GeMg$_{2}$P$_{4}$Si in I$\bar{4}$ / r2SCAN / volume of the conventional unit cell 343.2 Å³ / number of formula units Z 2 / volume per atom 21.45 Å³
GeSiO4 in Pmmm / rigid-ion Morse (force field) / volume of the unit cell 106.6 Å³ / number of formula units Z 2 / volume per atom 8.883 Å³
barium zirconium sulfide (BaZrS$_{3}$) in Cmc2$_{1}$ / r2SCAN / cell volume 522.0 Å³ / number of atoms in the cell 20 / volume per atom 26.10 Å³
sodium tetrathiostannate (Na$_{4}$SnS$_{4}$) in P$\bar{4}$2$_{1}$c / PET-OMat-S (machine-learned potential) / volume of the unit cell (18 atoms) 442.2 Å³ / volume per atom 24.57 Å³
intermetallic Li$_{2}$IrSn$_{2}$ in I4$_{1}$/amd / r2SCAN / conventional cell volume (20 atoms) 390.0 Å³
MgZnS2 in R-3m / SevenNet-0 (machine-learned potential) / unit cell volume (hexagonal axes) 285.1 Å³ / number of atoms in the cell 12 / volume per atom 23.76 Å³
Pb$_{3}$Hg$_{5}$S$_{8}$ (lead mercury sulfide) in P3m1 / r2SCAN / unit-cell volume (16 atoms) 469.0 Å³
PbSrZr$_{2}$O$_{6}$ (lead strontium zirconium oxide) in Fm$\bar{3}$m / LDA / unit cell volume (40 atoms) 554.9 Å³
SrWN$_{3}$ (strontium tungsten nitride) in P1 / r2SCAN / volume of the conventional unit cell (10 atoms) 143.6 Å³
ordered Sc$_{0.5}$Ga$_{0.5}$N in C2/m / PBE / volume of the unit cell (16 atoms) 172.0 Å³ / volume per atom 10.75 Å³
CdHg$_{5}$SSe$_{5}$ in P3m1 / SOGGA11 / conventional cell volume 381.7 Å³ / number of formula units Z 1
NaRu$_{4}$Si$_{4}$Sr$_{2}$Y in P4/mmm / r2SCAN / unit cell volume (Z = 1) 264.0 Å³
Zr2FeGe in P21/m / SevenNet-0 (machine-learned potential) / unit cell volume (8 atoms) 144.6 Å³
AlBr$_{2}$La$_{2}$Si in P3m1 / r²SCAN+rVV10 / unit cell volume (Z = 1) 171.4 Å³
As$_{4}$Ga$_{5}$N in R3m / BEEF-vdW / unit-cell volume (hexagonal axes, 30 atoms) 651.6 Å³
AsCuOPd in P4/nmm / SevenNet-l3i5 (machine-learned potential) / volume of the unit cell (8 atoms) 136.8 Å³